{"compound": "F6 In1 Tl3", "space_group": "#225", "method": "r2SCAN", "unit cell volume [Å³]": 805.2, "number of formula units Z": 4}
{"compound": "Cl6 Cs2 Ge1 Pd1", "space_group": "#225", "method": "r2SCAN+rVV10", "unit cell volume (Z = 4) [Å³]": 1058}
{"compound": "Ba3Ga2N4", "space_group": "Pnna", "method": "r2SCAN", "unit cell volume (36 atoms) [Å³]": 655.6}
{"compound": "GaAlP2", "space_group": "R3m", "method": "r2SCAN", "unit cell volume (hexagonal axes, 12 atoms) [Å³]": 245.0, "volume per atom [Å³]": 20.42}
{"compound": "Cu2 In3 La3", "space_group": "#12", "method": "r2SCAN", "unit cell volume [Å³]": 414.9, "number of atoms in the cell": 16}
{"compound": "Ga2 P1 Sb1", "space_group": "#115", "method": "PET-OMat-S (machine-learned potential)", "unit cell volume [Å³]": 101.0, "number of formula units Z": 1, "volume per atom [Å³]": 25.24}
{"compound": "Cu1 Hf1 In1 Rh1", "space_group": "#216", "method": "SevenNet-0 (machine-learned potential)", "unit cell volume [Å³]": 270.8, "number of formula units Z": 4}
{"compound": "Ba3 Nb2 O9 Sr1", "space_group": "#194", "method": "r2SCAN", "unit cell volume (30 atoms) [Å³]": 498.3}
{"compound": "tetragonal GeS₂", "space_group": "#122", "method": "PET-MAD-S 1.6 (machine-learned potential)", "unit cell volume [Å³]": 291.7, "number of atoms in the cell": 12}
{"compound": "Al1 Mg1 Rh2", "space_group": "#225", "method": "r2SCAN", "unit cell volume [Å³]": 220.5, "number of atoms in the cell": 16}
{"compound": "K2AlH5", "space_group": "P4/mmm", "method": "LDA", "unit cell volume [Å³]": 112.9, "number of atoms in the cell": 8}
{"compound": "Mn2 O6 Sn1 Zr1", "space_group": "#146", "method": "PBEsol", "unit cell volume (hexagonal axes, 30 atoms) [Å³]": 353.9}
{"compound": "Bi1 In1 S2", "space_group": "#187", "method": "PBEsol", "unit cell volume [Å³]": 111.4, "number of formula units Z": 1}
{"compound": "InAlSb2", "space_group": "P-4m2", "method": "r2SCAN+rVV10", "unit cell volume [Å³]": 127.0, "number of atoms in the cell": 4, "volume per atom [Å³]": 31.76}
{"compound": "O5 Pa1 Ta1", "space_group": "#15", "method": "r2SCAN", "unit cell volume [Å³]": 397.3, "number of atoms in the cell": 28}
{"compound": "Cs5 F2 H3", "space_group": "#12", "method": "r2SCAN+D4", "unit cell volume (Z = 2) [Å³]": 586.1}
{"compound": "Al1 Bi1 Pt2 Zr2", "space_group": "#122", "method": "PBEsol", "unit cell volume (Z = 4) [Å³]": 505.0, "volume per atom [Å³]": 21.04}
{"compound": "Al4 Cr3 Ru1", "space_group": "#123", "method": "PBEsol", "unit cell volume (8 atoms) [Å³]": 108.2}
{"compound": "Hf1 Rh1 Ti1", "space_group": "#123", "method": "r2SCAN", "unit cell volume [Å³]": 101.5, "number of formula units Z": 2}
{"compound": "F1 O4 Th1 V1", "space_group": "#62", "method": "r2SCAN", "unit cell volume (Z = 4) [Å³]": 441.3}
{"compound": "TlErMgBr6", "space_group": "P-31c", "method": "r2SCAN+rVV10", "unit cell volume (Z = 2) [Å³]": 600.1}
{"compound": "Ge4 Hf1 Mo1", "space_group": "#12", "method": "PET-OMat-S (machine-learned potential)", "unit cell volume [Å³]": 200.3, "number of atoms in the cell": 12}
{"compound": "Sr2CoZnO2Se2", "space_group": "P3m1", "method": "HSE06", "unit cell volume (Z = 1) [Å³]": 166.0}
{"compound": "C₈H₈Br₂", "space_group": "#14", "method": "r2SCAN+rVV10", "unit cell volume [Å³]": 401.0, "number of formula units Z": 2}